{"formula": "AlGa2Hf2", "sg": "Fdd2", "xc": "r2SCAN", "electrons per atom (filled shells, Hf 5d)": 3.1, "band centre from the Fermi level (filled shells, Hf 5d) [eV]": -1.92, "electrons per atom (filled shells, Ga 4s)": 1.0, "band centre from the Fermi level (filled shells, Ga 4s) [eV]": -6.98, "electrons per atom (filled shells, Ga 4p)": 2.3, "band centre from the Fermi level (filled shells, Ga 4p) [eV]": -3.29}
{"formula": "In2S3", "sg": "R-3c", "case": "O on S's site", "xc": "r2SCAN with HSE06 band edges", "remark": "further charges may be stable", "transition level above valence band (+4/0) [eV]": 0.38, "transition level below conduction band (+4/0) [eV]": 1.01}
{"formula": "InSe", "sg": "P-6m2", "xc": "HSE06+D3", "computed band gap [eV]": 1.6, "experimental value": "InSe (phase not stated): band gap = 1.2 eV (approximate)"}
{"formula": "VScTlCl6", "sg": "P-31c", "xc": "r2SCAN+U+rVV10", "mean electron mass [m_e]": 5.90}
{"formula": "LuAu3Al7", "sg": "R-3c", "xc": "r2SCAN", "remark": "metallic, and in good metals electrons carry most of the heat", "bulk over shear modulus": 1.73, "longitudinal sound speed [km/s]": 5.00, "transverse sound speed [km/s]": 2.86, "mean sound speed [km/s]": 3.17, "Debye temperature [K]": 363, "minimum lattice thermal conductivity [W/(m K)]": 0.88}
{"formula": "BaMg2As2(10-11) [P-3m1]/CuScS2(11-20) [P3m1] interface", "xc": "r2SCAN+rVV10", "work of separation [J/m²]": 0.86, "shortest distance across [Å]": 2.38, "interface dipole [eV]": -1.19}
{"formula": "K2CoF4", "sg": "C2/m", "xc": "r2SCAN+U", "bulk modulus [GPa]": 53}
{"formula": "LiZnCdGaSe4", "sg": "I-4", "case": "+2.25% biaxial strain in the (110) plane", "xc": "HSE06", "volume [Å³/atom]": 25}
{"formula": "Rh2CuSr4O9", "sg": "C2", "xc": "r2SCAN+U", "magnetisation [T]": 0.16, "spin polarisation at Fermi level [%]": -100}
{"formula": "a-TiO2-Ta2O5-Al2O3 (molar ratio 69.3:23.5:7.2)", "xc": "r2SCAN with HSE06's shift", "remark": "a learned potential made the glass", "computed Tauc gap [eV]": 4.302, "refractive index at 633 nm": 2.168}
{"formula": "ScY2LaSe6", "sg": "R3", "case": "at 600 K", "xc": "r2SCAN+rVV10", "lattice thermal conductivity within one 100 nm grain (a) [W/(m K)]": 0.72, "lattice thermal conductivity within one 100 nm grain (b) [W/(m K)]": 0.72, "lattice thermal conductivity within one 100 nm grain (c) [W/(m K)]": 0.90}
{"formula": "NiGd6Te2", "sg": "P-62m", "xc": "r2SCAN", "shear modulus [GPa]": 26, "Young's modulus [GPa]": 67}